{"formula": "BaGa2O4", "sg": "Ama2", "xc": "r2SCAN", "net magnetic moment per f.u. [μB]": 0.00}
{"formula": "Na2Se2O7", "sg": "P-1", "xc": "r²SCAN+rVV10", "net magnetic moment per f.u. [μB]": 0.00}
{"formula": "PdSc2O4", "sg": "P-1", "xc": "r2SCAN", "net magnetic moment per f.u. [μB]": 0.00}
{"formula": "Li2CoInO4", "sg": "P2/c", "xc": "r²SCAN+U", "net magnetic moment per f.u. [μB]": 0.00}
{"formula": "Fe7Ga5Al19", "sg": "R-3", "xc": "r2SCAN", "net magnetic moment per f.u. [μB]": 0.00}
{"formula": "V3SiB4", "sg": "Pmmm", "xc": "r2SCAN", "net magnetic moment per f.u. [μB]": 0.00}
{"formula": "EuGe2", "sg": "P6/mmm", "xc": "PBEsol", "remark": "another spin order may be lower", "net magnetic moment per f.u. [μB]": 7.03}
{"formula": "NaAlSi", "sg": "F-43m", "xc": "r2SCAN", "net magnetic moment per f.u. [μB]": 0.00}
{"formula": "Mn2AlPt", "sg": "P4/mmm", "xc": "LAK", "remark": "not the ground state", "net magnetic moment per f.u. [μB]": 7.53}
{"formula": "SrPd2In", "sg": "Pna2_1", "xc": "r²SCAN+rVV10", "net magnetic moment per f.u. [μB]": 0.00}
{"formula": "KMnVF6", "sg": "P312", "xc": "HSE06", "remark": "another spin order may be lower", "net magnetic moment per f.u. [μB]": 7.00}
{"formula": "Sr2MgIr2", "sg": "Immm", "xc": "r2SCAN", "net magnetic moment per f.u. [μB]": 0.64}